## BaZn3O4 (11-22) surface in No. 152
band alignment in G0W0 (on r²SCAN's bands) results
remark: from the mean of two faces 1.0 eV apart
surface ionisation energy by G0W0 at the most stable face: 6.32 eV
surface electron affinity by G0W0: 2.82 eV